DFT results

Task: estimate the r2SCAN result for Cu3SiSeS3 (Cm).
Answer: unscreened plasma energy of free electrons 2.57 eV, least unscreened plasma energy over polarisations 2.42 eV, lowest plasmon 1.42 eV, width of clear window above plasmon 0.00 eV, sunlight absorbed by an opaque piece 72 % and daylight through a 10 nm film 88 %

Q: What does r2SCAN give for CaZnGa (#187)?
A: The unscreened plasma energy of free electrons is 5.61 eV, the least unscreened plasma energy over polarisations is 4.28 eV, the lowest plasmon is 5.11 eV, the plasmonic quality −ε1/ε2 at 633 nm is 0.43 and the sunlight absorbed by an opaque piece is 35 %.

Task: estimate the r2SCAN result for TaVMoRu (#99).
Answer: unscreened plasma energy of free electrons 4.16 eV, least unscreened plasma energy over polarisations 4.01 eV, lowest plasmon 11.00 eV, plasmonic quality −ε1/ε2 at 633 nm 0.03, sunlight absorbed by an opaque piece 36 % and daylight through a 10 nm film 12 %

Task: estimate the r2SCAN result for Zr3Ni3Ga8 (#12).
Answer: unscreened plasma energy of free electrons 2.73 eV, least unscreened plasma energy over polarisations 2.20 eV, lowest plasmon 15.71 eV, sunlight absorbed by an opaque piece 44 %, daylight through a 10 nm film 19 % and width of hyperbolic range 0.00 eV